PBEsol gives BaHo2ZnO5 [Pnma] a unit cell volume (36 atoms) of 481.7 Å³.